First-principles data

Task: estimate the DFT (r2SCAN) result for monoclinic Tm4O4(BO3)Cl (P21/c, #14) (remark: 4f levels left out).
Answer: energy above hull 2 meV/atom and density 8.00 g/cm³

Task: estimate the DFT (r2SCAN) result for hexagonal Ag2Ta2(P2O7)3 (P63/m, #176).
Answer: energy above hull 0.0 meV/atom, cohesive energy 5.60 eV/atom, density 4.00 g/cm³ and formation energy with spin-orbit coupling -2.321 eV/atom

Q: What does DFT (r2SCAN) give for tetragonal silver palladium fluoride Ag2PdF4 (I4/mmm, #139)?
A: The energy above hull is 39 meV/atom, the cohesive energy is 3.16 eV/atom and the density is 6.30 g/cm³.

Q: What does r2SCAN+rVV10 give for orthorhombic manganese hafnium selenide MnHfSe3 (Ama2, #40)?
A: The energy above hull is 92 meV/atom, the cohesive energy is 4.86 eV/atom, the density is 6.54 g/cm³ and the formation energy with spin-orbit coupling is -1.205 eV/atom.

Q: What does DFT (r2SCAN) give for hexagonal Ag2V3PoS6 (P-62m, #189)?
A: The energy above hull is 0.0 meV/atom, the cohesive energy is 4.14 eV/atom, the density is 5.78 g/cm³ and the formation energy with spin-orbit coupling is -0.824 eV/atom.

Q: What does DFT (r2SCAN) give for monoclinic Ag2HgCl2F2 (C2/m, #12)?
A: The energy above hull is 50 meV/atom, the cohesive energy is 2.52 eV/atom, the density is 6.23 g/cm³ and the formation energy with spin-orbit coupling is -1.000 eV/atom.

Q: What does r2SCAN+U give for Mn2SiO5 (Pnnm)?
A: The energy above hull is 34 meV/atom and the density is 3.72 g/cm³.

In experiments on BiF5 (I4/m), the density is 5400 kg/m³ (298 K).
Q: What does r2SCAN+rVV10 give for tetragonal BiF5 (bismuth pentafluoride) (I4/m, #87)?
A: The energy above hull is 0.0 meV/atom, the cohesive energy is 3.14 eV/atom, the density is 5.99 g/cm³ and the formation energy with spin-orbit coupling is -1.895 eV/atom.

Task: estimate the DFT (r2SCAN) result for La3YbO4Se3 (Amm2).
Answer: energy above hull 17 meV/atom, cohesive energy 5.99 eV/atom, density 6.63 g/cm³ and formation energy with spin-orbit coupling -3.019 eV/atom

Q: What does DFT (r2SCAN) give for Sm3MnGaS7 (P63) (remark: 4f levels left out)?
A: The energy above hull is 0.0 meV/atom, the density is 5.12 g/cm³ and the net moment without 4f moments is 0.00 μB per formula unit.

Task: estimate the r2SCAN+rVV10 result for monoclinic sodium terbium dysprosium telluride Na3Tb2DyTe6 (C2/m, #12) (remark: 4f levels left out).
Answer: energy above hull 0.0 meV/atom, density 5.85 g/cm³ and formation energy with spin-orbit coupling -1.558 eV/atom

Task: estimate the r2SCAN+rVV10 result for orthorhombic francium silver zirconium selenide FrAgZrSe3 (Cmcm, #63).
Answer: energy above hull 12 meV/atom, density 6.43 g/cm³ and formation energy with spin-orbit coupling -1.235 eV/atom